Calculated properties

C14H18Br2At2N2 in P-1, -0.75% uniaxial strain along [100] by PBEsol (remark: doubtful: the cell isn't fully relaxed) → electron effective mass 3.54 m_0
tetragonal Ag4InSnSb2 (silver indium tin antimonide) in No. 115 by PBEsol → formation enthalpy 0.09 eV atom⁻¹
wurtzite AlN in No. 186, Zn on the Al site by PBE0 → E(+/0) - E_VBM 0.48 eV, E(0/−) - E_VBM 1.27 eV [expt.: AlN (wurtzite, P63mc): defect level above the valence band 740 meV (film, for Zn, acceptor, photoluminescence)]
tetragonal Pd4Se (palladium selenide) in No. 114, (100)-oriented surface, outermost layer Se, subsurface Pd by r2SCAN → WF 5.11 eV
tetragonal intermetallic CaScCu2 in No. 123 by r2SCAN → orbital-resolved DOS at E_F for Ca 3d (eV⁻¹ per Ca atom) 0.71, orbital-resolved DOS at E_F for Sc 3d (eV⁻¹ per Sc atom) 1.03, orbital-resolved DOS at E_F for Cu 3d (eV⁻¹ per Cu atom) 0.094
KZn4P3 in R-3m by r2SCAN → softest optical mode frequency at q = 0 (negative if unstable) 49.59 cm^-1
rhombohedral In3Ga2N4As in No. 160, +1.5% uniaxial strain along [0001] by PBEsol → electronic DOS in a window of about ±0.2 eV centered on the Fermi energy 0.037 states/eV per atom, ΔE vs. the undeformed cell 2.220 meV per atom, uniaxial stress σ (positive in tension) 3.002 GPa
wurtzite BP in P63mc, -2% biaxial strain in the (0001) plane by r2SCAN → unit-cell parameter a 3.124 Å, c lattice constant 5.300 Å, ρ 3.098 g/cm^3, average nearest-neighbor distance 1.927 Å, shortest B–neighbor distance in the first coordination shell 1.927 Å, longest B–neighbour distance in the first coordination sphere 1.973 Å [expt.: unstrained BP (sphalerite, F-43m): density 2.97 g/cm³ (theoretical (X-ray) density)]
orthorhombic intermetallic Ag3AuGa3 in No. 38 by MACE-MPA-0 (machine-learned potential) → formation enthalpy -0.03 eV atom⁻¹
monoclinic SrYCuSe3 (strontium yttrium copper selenide) in No. 11 by r²SCAN+rVV10 → formation enthalpy -1.79 eV atom⁻¹
trigonal PbMnOsO6 (lead manganese osmium oxide) in No. 163 by HSE06 → calculated smallest valence-to-conduction band separation at the same k-point 0.42 eV
rhombohedral BaSrO2 (barium strontium oxide) in No. 166, native O interstitial by r²SCAN with HSE06 band edges → 300 K emission peak width (FWHM) for capture of a VBM hole by the -2 charge state 0.61 eV
tetragonal Zr2FePtSb2 (zirconium iron platinum antimonide) in No. 122, valence-band holes by HSE06 + SOC → max. power factor/τ (T = 300 K) 21 ×10¹⁰ W/(m K² s), max. power factor/τ (T = 600 K) 53 ×10¹⁰ W/(m K² s), max. power factor/τ (T = 900 K) 73 ×10¹⁰ W/(m K² s)
Cs2HfBr4F2 in I4/mmm by r²SCAN+rVV10 → formation enthalpy -2.50 eV atom⁻¹
tetragonal Ba2Ag4Bi3Sb (barium silver bismuth antimonide) in No. 115, neutral vacant Ag site (site 3 of 3), 30-atom cell, from the pure elements by MS-PBEl (remark: doubtful: it includes the strain energy of another functional's geometry) → E_f 0.49 eV
rhombohedral K3Au3Sb2 (potassium gold antimonide) in No. 166 by r²SCAN+rVV10 → average vibrational frequency of the potassium atoms 104 cm^-1, average vibrational frequency of the gold atoms 64 cm^-1, average vibrational frequency of the antimony atoms 116 cm^-1
cubic Mn3ZnC (manganese zinc carbide) in No. 221, -2.4% biaxial strain in the (110) plane by PBEsol → softest optical mode frequency at q = 0 (negative if unstable) 168.5 cm^-1
monoclinic Ba3Si2As4(11-1) slab in No. 15, outermost layer Ba, subsurface As by r²SCAN+rVV10 → calculated surface gap 0.99 eV
triclinic K2SnSi6O15 in No. 2 by r2SCAN → average net Bader charge per K atom 0.90 e, average net Bader charge per Sn atom 2.71 e, average net Bader charge per Si atom 3.34 e, average net Bader charge per O atom -1.64 e
monoclinic CsMnS2 (cesium manganese sulfide) in No. 15 by r²SCAN+rVV10 → closest Mn–S contact distance 2.25 Å, closest Cs–S contact distance 3.50 Å
trigonal ZnB2C8N8 in No. 164 by HSE06 → calculated 1L band gap 6.87 eV
La3Ni2Sn3 in Cmcm by r2SCAN → net spin moment 0.00 μB per atom
orthorhombic Sr2Ru2NiIrAs4 in No. 21, -1.2% biaxial strain in the (010) plane by r2SCAN → unit-cell parameter a 5.646 Å, lattice constant b 12.23 Å, c lattice constant 5.652 Å, ρ 7.895 g/cm^3, average nearest-neighbor distance 2.569 Å, shortest Ru–neighbor distance in the first coordination shell 2.406 Å
trigonal KMgCrBr6 (potassium magnesium chromium bromide) in No. 163 by r²SCAN+U+rVV10 → ab-plane effective electron mass 12 m_0
tetragonal CsAgBr2 (cesium silver bromide) in No. 129 by r²SCAN+rVV10 → formation enthalpy -1.25 eV atom⁻¹
monoclinic ZrO2 in No. 14, complex formed by C on the O site and C on the O site by HSE06 (remark: C_O–C_O(+6) may not be converged; a level of C_O–C_O may be missing) → pair binding energy (energy released on pairing) for C_O••• + C_O••• -> (C_O–C_O)•••••• 2.26 eV
tetragonal Li2BeI4 (lithium beryllium iodide) in No. 121 by r²SCAN+rVV10 shifted to the HSE06 gap → zero-frequency electronic refractive index 1.87, electronic part of the relative permittivity (ε_el) 3.51, RI at 589 nm 1.92, optical birefringence (λ → ∞) 0.015, birefringence at 589 nm 0.015, V_d 28
monoclinic Fr2PbPoSe in No. 11 by r²SCAN+rVV10 → E_above_hull 10 meV per atom, ρ 6.14 g/cm^3, spin-orbit-corrected formation energy per atom -0.868 eV atom⁻¹
tetragonal intermetallic Sr2Pd4Sn3Bi in No. 115 by r2SCAN → Fermi-level density of states 0.48 per eV per atom
tetragonal Cu2HgBeO5 (copper mercury beryllium oxide) in No. 115 by r²SCAN+rVV10 → net spin moment 0.00 μB per atom
tetragonal HgZnTe2 (mercury zinc telluride) in No. 122 by HSE06 + SOC → intrinsic carrier conc. (T = 600 K) 3.4e+15 per cm³, intrinsic carrier conc. (T = 900 K) 8.9e+16 per cm³
Fe0.5Rh1.5MnAl in Fm-3m, random alloy by r2SCAN → mean atomic volume 13.4 A^3/atom